DFT results

BaSnSb2S6 [C2/c] was studied in r2SCAN, where its mass density equals 4.11 g cm⁻³, its formation energy ΔEcp relative to the most competing phases equals 35 meV/atom and its cohesive energy equals 3.62 eV/atom. Within r2SCAN, orthorhombic Mg₂CdS₃ (magnesium cadmium sulfide) [Fdd2] (remark: signs depend on the cell's orientation) is found to have an electrooptic constant r13 of -1.23 pm/V, an electrooptic constant r23 of 1.18 pm/V, an electrooptic constant r42 of 1.12 pm/V, an electrooptic constant r51 of -1.10 pm/V and an electrooptic constant r33 of -0.01 pm/V. tetragonal KH₄WNS₄ [I4̄] was studied in r2SCAN+rVV10, where its average volume per atom equals 19.4 Å³ per atom. triclinic ZnSeF₆ [P1̄] was studied in r2SCAN+rVV10, where its enthalpy of formation equals -2.04 eV/atom. Within r2SCAN, rhombohedral Y-Pt-Cu-Ga compound YPt₄CuGa₂ [R3̄m] is found to have a plasma frequency of 4.88 eV, a √⟨v_F²⟩ of 6.85 ×10⁵ m/s, a λ × ρ0 of 15.2 ×10⁻¹⁶ Ω m², a min. plasma freq. of 3.19 eV, a largest principal value of ωp of 5.53 eV and a product of resistivity and electron mean free path along the most favourable axis of 11.8 ×10⁻¹⁶ Ω m². Within HISS, orthorhombic Lu-Pb compound LuPb [Cmcm] is found to have a lowest ω_opt(Γ) (< 0 if imaginary) of 29.22 cm⁻¹. trigonal Fr₃LaSb₂O₆ [P3̄m1] was studied in r2SCAN, where its E above hull equals 0.0 meV/atom, its mass density equals 6.48 g cm⁻³ and its formation enthalpy with spin-orbit coupling equals -2.072 eV/atom. ZrB2 on GaSb(001) was studied in r2SCAN with HSE06 band edges (remark: this method failed a lab check: a barrier's change between two contacts on one III–V crystal; this method failed a lab check: a barrier's change between two nitrides or other such compounds on Si or Ge), where its n-type barrier height equals 0.54 eV and its p-type barrier height equals 0.00 eV. tetragonal La-Zn-Sn compound LaZn₂Sn₂ [I4/mmm] was studied in r2SCAN, where its CIELAB lightness L* equals 80, its a* coordinate in CIELAB color space equals -1, its colour coordinate b* equals -2 and its C* (CIELAB color) equals 2. monoclinic VMo₂S₄ (vanadium molybdenum sulfide) [C2/c] was studied in r2SCAN, where its average Bader charge of V equals 1.33 e, its average Bader charge of Mo equals 1.22 e and its average Bader charge of S equals -0.94 e. A substitutional vanadium impurity at the zirconium site in perovskite BaZrS₃ (growth conditions most conducive to defect formation) was studied in r2SCAN+rVV10 with HSE06 band edges, where its formation energy at the VBM for charge state +1 equals 0.00 eV, its formation energy at the VBM for charge state 0 equals 0.86 eV, its formation energy at the VBM for charge state -1 equals 1.85 eV and its formation energy at the VBM for charge state -2 equals 3.35 eV. Within r2SCAN+U, monoclinic LiFeRh₂O₅ (lithium iron rhodium oxide) [P2₁/m] is found to have a site magnetic moment (max.) of 3.30 Bohr magnetons and a μ0M of 0.00 T.